{"compound": "SrAlSi5O2N7", "space_group": "P1", "method": "HSE06", "calculated least direct gap [eV]": 5.30, "calculated band gap with spin-orbit coupling [eV]": 4.80}
{"compound": "RbNbS3", "space_group": "Cmc21", "method": "HSE06", "calculated least direct gap [eV]": 1.30, "calculated band gap with spin-orbit coupling [eV]": 1.30}
{"compound": "scandium orthotantalate", "space_group": "Pnc2", "method": "GW (G0W0 from r2SCAN)", "calculated least direct gap [eV]": 5.71, "quasiparticle weight at valence top": 0.76, "quasiparticle weight at conduction bottom": 0.81, "calculated band gap with spin-orbit coupling [eV]": 5.69, "calculated least direct gap with spin-orbit coupling [eV]": 5.69}
{"compound": "NiAl2Cr3S8", "space_group": "R3m", "method": "HSE06", "calculated least direct gap [eV]": 1.77}
{"compound": "C10H12F6NO2P", "space_group": "P-1", "method": "HSE06", "calculated least direct gap [eV]": 3.03, "calculated band gap with spin-orbit coupling [eV]": 2.98}
{"compound": "Ag(HF2)2", "space_group": "Fddd", "method": "HSE06", "calculated least direct gap [eV]": 3.13}
{"compound": "VPtSi", "space_group": "Pnma", "method": "HSE06", "calculated least direct gap [eV]": 0.50, "calculated band gap with spin-orbit coupling [eV]": 0.44}
{"compound": "Ba3RhO5", "space_group": "P4/mbm", "method": "HSE06", "calculated least direct gap [eV]": 1.21}
{"compound": "Mg2HfZrN4", "space_group": "P2/m", "method": "HSE06", "calculated least direct gap [eV]": 2.10, "calculated band gap with spin-orbit coupling [eV]": 2.05, "calculated least direct gap with spin-orbit coupling [eV]": 2.06}
{"compound": "LiPbI3", "space_group": "P21/m", "method": "HSE06", "calculated least direct gap [eV]": 3.43, "calculated band gap with spin-orbit coupling [eV]": 2.53, "calculated least direct gap with spin-orbit coupling [eV]": 2.56}
{"compound": "HgAu2O4", "space_group": "I41/a", "method": "r2SCAN", "calculated least direct gap [eV]": 1.05, "calculated band gap with spin-orbit coupling [eV]": 1.03}
{"compound": "C15H12BrNO2S", "space_group": "P-1", "method": "r2SCAN+rVV10", "calculated least direct gap [eV]": 2.34}
{"compound": "MgV4O8", "space_group": "Cm", "method": "HSE06", "calculated least direct gap [eV]": 1.64}
{"compound": "Mg2Ga2Te2S3", "space_group": "P-3m1", "method": "HSE06", "calculated least direct gap [eV]": 2.85, "calculated band gap with spin-orbit coupling [eV]": 1.75, "calculated least direct gap with spin-orbit coupling [eV]": 2.61}
{"compound": "Ba2Ca2Sb2O", "space_group": "I4/mmm", "method": "HSE06", "calculated least direct gap [eV]": 0.95, "calculated band gap with spin-orbit coupling [eV]": 0.72, "calculated least direct gap with spin-orbit coupling [eV]": 0.72}
{"compound": "TlTaSe3", "space_group": "Pnma", "method": "HSE06", "calculated least direct gap [eV]": 0.65}
{"compound": "Cs2LiBiO3", "space_group": "Pnma", "method": "HSE06", "calculated least direct gap [eV]": 3.67, "calculated band gap with spin-orbit coupling [eV]": 3.66, "density [g/cm³]": 5.00, "energy above competing phases [meV/atom]": 53}
{"compound": "Mg2SnS4", "space_group": "Pnma", "method": "HSE06", "calculated least direct gap [eV]": 3.25, "experiment": "band gap 2.05 eV (orthorhombic, approximate)"}
{"compound": "carbon diselenide", "space_group": "I-42d", "system": "non-spin-polarized", "method": "r2SCAN", "calculated least direct gap [eV]": 1.59}
{"compound": "Cu2HgSiTe3Se", "space_group": "Cm", "method": "HSE06", "calculated least direct gap [eV]": 0.81, "calculated band gap with spin-orbit coupling [eV]": 0.56, "calculated least direct gap with spin-orbit coupling [eV]": 0.67}
{"compound": "Na2CdGe2Se6", "space_group": "Cc", "system": "geometry from r2SCAN plus rVV10 nonlocal correlation", "method": "mTASK", "calculated least direct gap [eV]": 2.70}
{"compound": "CsNbO(SO4)2", "space_group": "Pnma", "method": "r2SCAN", "calculated least direct gap [eV]": 3.40}
{"compound": "Li2Fe(SO4)2", "space_group": "P21/c", "method": "HSE06", "calculated least direct gap [eV]": 4.22}
{"compound": "K2Cu2ThSe4", "space_group": "C2/m", "method": "HSE06", "calculated least direct gap [eV]": 1.61}